| Compound | Symmetry | Case | Functional | Volume per atom [Å³/atom] |
|---|---|---|---|---|
| VMg4S5 | I4/m | - | r2SCAN+rVV10 | 17.2 |
| AlIn3N4 | P-43m | biaxial ε_∥ = +2%, (001) plane | PET-MAD-S 1.6 (machine-learned potential) | 14.3 |
| SnAuNi | I4/mmm | - | r2SCAN+rVV10 | 17.0 |
| AlInPAs | Pmm2 | uniaxial strain ∥ [001]: +1.5% | PET-OMat-S (machine-learned potential) | 24.9 |
| CoZrLiSi | F-43m | - | MACE-MPA-0 (machine-learned potential) | 13.2 |
| RbSbTe2 | R-3m | - | DFT-r2SCAN | 37.7 |
| PbSnBe2Sb4 | I-4 | - | DFT-PBEsol | 28.1 |
| AuRh2 | P-3m1 | - | DFT-r2SCAN | 15.1 |
| GaP0.75As0.25 | P63mc | random alloy | DFT-r2SCAN | 20.8 |
| PaIn3Pb2Te6 | C2/m | - | r2SCAN+rVV10 | 34.3 |
| Li3Sr3P2Sb | P-62m | - | mBEEF | 23.9 |
| LaNF | C2/m | - | DFT-r2SCAN | 16.0 |